{"formula": "HfSi2O6", "sg": "Pbcn", "xc": "DFT (r2SCAN)", "formation energy [eV per atom]": -3.3}
{"formula": "Cs3Cu2MnCl9", "sg": "P-3m1", "xc": "r²SCAN+U+rVV10", "field gradient Vzz (Cu) [×10²¹ V/m²]": 0.05, "field gradient's asymmetry (Cu)": 0.00, "quadrupole coupling size (Cu) [MHz]": 0.278, "highest NQR line (Cu) [MHz]": 0.139, "field gradient Vzz (Mn) [×10²¹ V/m²]": -0.01}
{"formula": "K6MnS4", "sg": "P6_3mc", "xc": "r²SCAN+rVV10", "field gradient Vzz (Mn) [×10²¹ V/m²]": 0.28, "field gradient's asymmetry (Mn)": 0.00, "quadrupole coupling size (Mn) [MHz]": 2.21, "highest NQR line (Mn) [MHz]": 0.664}
{"formula": "CaSeO3", "sg": "P2_1/m", "xc": "DFT (r2SCAN)", "nearest neighbours (Se–O) [Å]": 1.69, "nearest neighbours (Ca–O) [Å]": 2.48}
{"formula": "Sr2CaTe3", "sg": "Immm", "xc": "r²SCAN+rVV10", "quadrupole coupling size (Ca) [MHz]": 0.611, "highest NQR line (Ca) [MHz]": 0.129}
{"formula": "TaNiCo4", "sg": "F-43m", "xc": "PET-OMat-S (machine-learned potential)", "longitudinal speed of sound in a polycrystal [km/s]": 5.091, "transverse speed of sound in a polycrystal [km/s]": 2.622, "elastic Debye temperature [K]": 382.3}
{"formula": "Sr2Pd3Ge", "sg": "R-3m", "case": "(01-12) facet, terminated by half a plane of PdGe over Sr", "xc": "DFT (r2SCAN)", "outer atoms move out from slab middle (Pd) [Å]": -0.22, "outer atoms move out from slab middle (Ge) [Å]": -0.38}
{"formula": "Lu2Ni2Al", "sg": "Immm", "xc": "DFT (r2SCAN)", "field gradient Vzz (Lu) [×10²¹ V/m²]": 9.00, "field gradient's asymmetry (Lu)": 0.54, "quadrupole coupling size (Lu) [MHz]": 759, "highest NQR line (Lu) [MHz]": 158, "field gradient Vzz (Ni) [×10²¹ V/m²]": 4.55, "field gradient's asymmetry (Ni)": 0.03}
{"formula": "half-Heusler ScPdSb", "case": "V_Sc defect", "xc": "hybrid DFT (HSE06)", "transition level above valence band (0/-1) [eV]": 0.02, "transition level below conduction band (0/-1) [eV]": 0.45, "transition level above valence band (-1/-2) [eV]": 0.08, "transition level below conduction band (-1/-2) [eV]": 0.39, "transition level above valence band (-2/-3) [eV]": 0.18, "transition level below conduction band (-2/-3) [eV]": 0.29}
{"formula": "Y3BiO7", "sg": "P-1", "case": "Y on Bi's site, site 1b at 0 0 0.5", "xc": "r²SCAN with HSE06 band edges", "remark": "further charges may be stable", "transition level above valence band (-1/-2) [eV]": 1.07, "transition level below conduction band (-1/-2) [eV]": 1.98}
{"formula": "Be2ZnTe3", "sg": "Cc", "case": "neutral Be-on-Zn antisite, 36-atom cell, from the pure elements", "xc": "DFT-PBEsol", "formation energy [eV]": 0.1}
{"formula": "Se3S2", "sg": "Cc", "xc": "r²SCAN+rVV10 and r²SCAN", "elastic constant (C44) [GPa]": 2.7, "elastic constant (C55) [GPa]": 2.9, "elastic constant (C66) [GPa]": 3.9, "elastic constant (C15) [GPa]": 0.4, "elastic constant (C25) [GPa]": 1.6, "elastic constant (C35) [GPa]": -0.1}
{"formula": "IrO2(110)/SnO2(100)", "xc": "r²SCAN+rVV10", "shortest distance across [Å]": 2.06, "interface dipole [eV]": -0.744}
{"formula": "W2IrNi", "sg": "Pmm2", "case": "[100] axis strained uniaxially by -1.5%", "xc": "BEEF-vdW", "volume [Å³ per atom]": 14}
{"formula": "Fr3Fe2Cl8", "sg": "C2/m", "xc": "r²SCAN+U+rVV10", "elastic constant (C11) [GPa]": 26.4, "elastic constant (C12) [GPa]": 10.4, "elastic constant (C13) [GPa]": 10.7, "elastic constant (C22) [GPa]": 26.1, "elastic constant (C23) [GPa]": 10.6, "elastic constant (C33) [GPa]": 35.5}
{"formula": "MgHf4N5", "sg": "I4/m", "case": "neutral N interstitial, 30-atom cell", "xc": "SG4", "density of states within about 0.4 eV of the Fermi level [states/eV per atom]": 0.185}